Calculated properties

r2SCAN meta-GGA gives Sr4Sb6O19 (I23) a K_0 of 94 GPa.

r2SCAN meta-GGA predicts that La2YSc (Pmmm) has a K_0 of 34 GPa.

r2SCAN+D4 gives SbSe (Cmce, #64) a K_0 of 28 GPa.

r2SCAN+rVV10 predicts that BiGa2Sr (P2_1/m, #11) has a K_0 of 40 GPa.

r2SCAN meta-GGA predicts that Mg4MnAu5 (P4/mmm) has a K_0 of 97 GPa.

r2SCAN+rVV10 gives BiCoY3 (P2_1/m, #11) a K_0 of 64 GPa.

SevenNet-l3i5 (machine-learned potential) predicts that Hf3Zr3N2 (R-3) (2 + 2 superlattice) has a K_0 of 135 GPa.

DFT (PBEsol) gives AlNaZn (Pnma, #62) a K_0 of 42 GPa.